Calculated properties

Q: What does LDA give for Sb2Se3 (space group P-3m1)?
A: The calculated min. direct gap is 0.153 eV.
In experiments on Sb2Se3 (orthorhombic, Pnma), the smallest direct gap is 1.17 eV (298 K).